First-principles data

When Rh2TaZn (I4/mmm) is calculated with r2SCAN meta-GGA, the field gradient Vzz (Zn) is 0.23 ×10²¹ V/m², the field gradient's asymmetry (Zn) is 0.00, the quadrupole coupling size (Zn) is 0.671 MHz and the highest NQR line (Zn) is 0.201 MHz.

We ran r2SCAN+U on Cl8KLiPu2 (P2/m) and found that its field gradient Vzz (K) is -1.68 ×10²¹ V/m², its field gradient's asymmetry (K) is 0.30, its quadrupole coupling size (K) is 2.45 MHz, its highest NQR line (K) is 1.24 MHz, its field gradient Vzz (Li) is 0.114 ×10²¹ V/m² and its field gradient's asymmetry (Li) is 0.26.

We ran r2SCAN+rVV10 on Cl2I4Tl2Zr (C2/m) and found that its field gradient Vzz (Tl) is 2.72 ×10²¹ V/m², its field gradient's asymmetry (Tl) is 0.67, its field gradient Vzz (Zr) is -10.5 ×10²¹ V/m², its field gradient's asymmetry (Zr) is 0.03, its quadrupole coupling size (Zr) is 44.7 MHz and its highest NQR line (Zr) is 13.4 MHz.

We ran r2SCAN meta-GGA on AlIrPtZn (P4mm) and found that its field gradient Vzz (Zn) is 0.74 ×10²¹ V/m², its field gradient's asymmetry (Zn) is 0.00, its quadrupole coupling size (Zn) is 2.19 MHz, its highest NQR line (Zn) is 0.658 MHz, its field gradient Vzz (Al) is 0.22 ×10²¹ V/m² and its field gradient's asymmetry (Al) is 0.00.